formula	space group	system	functional	remark	result
LaAl4	I4/mmm, No. 139	in the unit cell of SrAl4	PBEsol	doubtful	unscreened plasma frequency along c 5.306 eV; c-axis resistivity–mean free path product 10.57 10⁻¹⁶ Ω m²
VZr2N3	I4/mmm, No. 139	-	PBEsol	not the ground state	unscreened plasma frequency along c 3.269 eV; mean ρ0 × λ over crystal directions 8.155 10⁻¹⁶ Ω m²; (ρλ)_ab 6.058 10⁻¹⁶ Ω m²; c-axis resistivity–mean free path product 26.51 10⁻¹⁶ Ω m²; VRH Poisson's ratio 0.260; longitudinal sound velocity vl (polycrystalline) 7.938 km s⁻¹